Calculated properties

DFT (r2SCAN) predicts that Al6N3P2As in Pmm2 (at 16 GPa) has a longest distance from Al to its first shell of neighbours of 2.301 Å and a change in volume of -9.346 %.